compound; space group; system; method; result
BaNi(PO₄)₂; No. 147; at 300 K; r²SCAN+U; "frequency ω at which the normalized cumulative κ_L reaches 50% 68 cm⁻¹; frequency ω at which the normalized cumulative κ_L reaches 90% 326 cm⁻¹"
C₂₀H₁₂O₅W; No. 2; -; r²SCAN+rVV10; "n(O 2p) per atom summed over filled states 4.3; oxygen 2p band centre (filled states only, valence band top at zero) -6.60 eV"
Rb3NaCu2Cl8; C2/m; -; r²SCAN+rVV10; magnetic moment per atom 0.00 μ_B/atom
Mg₃W₂Al₁₈; No. 227; -; r2SCAN; "Bader partial charge averaged over Mg sites 1.49 e; Bader partial charge averaged over W sites -5.70 e; Bader partial charge averaged over Al sites 0.39 e"